Computed values

| Formula | Symmetry | Functional | Result |
|---|---|---|---|
| rubidium lithium neptunium chloride (RbLiNpCl5) | C2/c | r²SCAN+rVV10 | modulus of the Np atomic spin moment with SO coupling 3.55 μB |
| barium cadmium rhenium oxide (Ba3CdRe2O9) | P-3m1 | r2SCAN meta-GGA | modulus of the Re atomic spin moment with SO coupling 0.66 μB |